DyO1.09N0.27 in contact with GaN; r²SCAN (remark: a learned potential made the glass); insulator density 8.187 g/cc; insulator's high-frequency relative permittivity ε∞ 4.405